DFT results

DFT-r2SCAN predicts that orthorhombic Nb2Ni3S8 in Pbam has a net magnetic moment of 0.00 μB per atom.

DFT-r2SCAN gives cubic MoZn3 in Pm-3m a net magnetic moment of 0.00 μB per atom.

DFT-PBE predicts that orthorhombic Mn2NbSbO8 in Imm2 has a net magnetic moment of 0.00 μB per atom.

DFT-HSE06 gives Rb2Zn3O4 in C2/c a net magnetic moment of 0.00 μB per atom.

DFT-r2SCAN predicts that GdCoGe in Pnma has a net magnetic moment of 0.00 μB per atom.

r2SCAN+rVV10 predicts that tetragonal CaGeTe2 in P4/mmm has a net magnetic moment of 0.00 μB per atom.

DFT-r2SCAN predicts that trigonal CsTaWN4 in P31c has a net magnetic moment of 0.00 μB per atom.

r2SCANh gives monoclinic AlWO4 in C2/m a net magnetic moment of 0.00 μB per atom.

DFT-r2SCAN gives tetragonal NaZrTcH6 in P4/nmm a net magnetic moment of 0.00 μB per atom.

DFT-r2SCAN predicts that tetragonal Li2PdAg2 in P4/mmm has a net magnetic moment of 0.00 μB per atom.

rev-vdW-DF2 gives orthorhombic Hg3GeF6 in Cmmm a net magnetic moment of 0.00 μB per atom.

DFT-r2SCAN predicts that monoclinic CsRhO2 in C2/m has a net magnetic moment of 0.25 μB per atom.